Simulation summary

Calculations on Zr2Ni2GaBi (I-42d, #122) with r²SCAN + SOC (remark: The undoped crystal's own electrons and holes change the coefficient by 10 μV/K or more up to 10¹⁹ per cm³ at 600 K and up to 10²⁰ at 900 K, and the second set's often at heavier doping and lower temperature too. Those values, of which some even have their sign reversed, hang on the gap, and on giving electrons and holes the same relaxation time. HSE06 gives these bands a gap of 0.60 eV) yield a undoped conductivity over relaxation time (300 K) of 2.6e-05 ×10¹⁸ per Ω m s, a undoped conductivity over relaxation time (600 K) of 0.034 ×10¹⁸ per Ω m s and a undoped conductivity over relaxation time (900 K) of 0.47 ×10¹⁸ per Ω m s.

Calculations on FeB-type HfSi with r²SCAN + SOC (remark: The undoped crystal's own electrons and holes change the coefficient by 10 μV/K or more up to 10²¹ per cm³ at 300 K, up to 10²¹ at 600 K and up to 10²¹ at 900 K, and the second set's often at heavier doping and lower temperature too. Those values, of which some even have their sign reversed, hang on the overlap, and on giving electrons and holes the same relaxation time. HSE06 gives these bands no gap) yield a undoped conductivity over relaxation time (c, 300 K) of 99 ×10¹⁸ per Ω m s, a undoped conductivity over relaxation time (c, 600 K) of 110 ×10¹⁸ per Ω m s and a undoped conductivity over relaxation time (c, 900 K) of 120 ×10¹⁸ per Ω m s.

Calculations on Ag2HgGeTe3Se (Cm) with r²SCAN + SOC (remark: The undoped crystal's own electrons and holes change the coefficient by 10 μV/K or more up to 10¹⁸ per cm³ at 300 K, up to 10¹⁹ at 600 K and up to 10²⁰ at 900 K, and the second set's often at heavier doping and lower temperature too. Those values, of which some even have their sign reversed, hang on the gap, and on giving electrons and holes the same relaxation time. r2SCAN usually makes a gap too narrow. HSE06 gives these bands a gap of 0.38 eV) yield a undoped conductivity over relaxation time (300 K) of 0.17 ×10¹⁸ per Ω m s, a undoped conductivity over relaxation time (600 K) of 1.1 ×10¹⁸ per Ω m s and a undoped conductivity over relaxation time (900 K) of 3.0 ×10¹⁸ per Ω m s.

Calculations on SnTaO3 (C2, #5) with HSE06 + SOC yield a undoped conductivity over relaxation time (best conducting, 300 K) of 1.2 ×10¹⁸ per Ω m s, a undoped conductivity over relaxation time (best conducting, 600 K) of 5.0 ×10¹⁸ per Ω m s, a undoped conductivity over relaxation time (best conducting, 900 K) of 9.9 ×10¹⁸ per Ω m s, a undoped conductivity over relaxation time (second, 300 K) of 0.83 ×10¹⁸ per Ω m s, a undoped conductivity over relaxation time (second, 600 K) of 3.5 ×10¹⁸ per Ω m s and a undoped conductivity over relaxation time (second, 900 K) of 7.3 ×10¹⁸ per Ω m s.

With r²SCAN + SOC, we obtain for perovskite HgTiO3 (R-3c, #167) a undoped conductivity over relaxation time (a, 900 K) of 0.00018 ×10¹⁸ per Ω m s and a undoped conductivity over relaxation time (c, 900 K) of 7.5e-05 ×10¹⁸ per Ω m s.

Calculations on Sr2ZnAs2 (Cmc21, #36) with HSE06 + SOC yield a undoped conductivity over relaxation time (a, 600 K) of 5.4e-05 ×10¹⁸ per Ω m s, a undoped conductivity over relaxation time (a, 900 K) of 0.0044 ×10¹⁸ per Ω m s, a undoped conductivity over relaxation time (b, 600 K) of 4e-05 ×10¹⁸ per Ω m s, a undoped conductivity over relaxation time (b, 900 K) of 0.0025 ×10¹⁸ per Ω m s, a undoped conductivity over relaxation time (c, 600 K) of 4.5e-05 ×10¹⁸ per Ω m s and a undoped conductivity over relaxation time (c, 900 K) of 0.0033 ×10¹⁸ per Ω m s.

Calculations on ThTe3 (P21/m) with r²SCAN + SOC (remark: The undoped crystal's own electrons and holes change the coefficient by 10 μV/K or more up to 10¹⁹ per cm³ at 600 K and up to 10²⁰ at 900 K, and the second set's often at heavier doping and lower temperature too. Those values, of which some even have their sign reversed, hang on the gap, and on giving electrons and holes the same relaxation time. r2SCAN usually makes a gap too narrow) yield a undoped conductivity over relaxation time (300 K) of 0.00021 ×10¹⁸ per Ω m s, a undoped conductivity over relaxation time (600 K) of 0.096 ×10¹⁸ per Ω m s and a undoped conductivity over relaxation time (900 K) of 0.99 ×10¹⁸ per Ω m s.

With r²SCAN + SOC, we obtain for HgCd3S4 (Pmn21, #31) a undoped conductivity over relaxation time (a, 900 K) of 0.0049 ×10¹⁸ per Ω m s, a undoped conductivity over relaxation time (b, 900 K) of 0.0048 ×10¹⁸ per Ω m s and a undoped conductivity over relaxation time (c, 900 K) of 0.0052 ×10¹⁸ per Ω m s.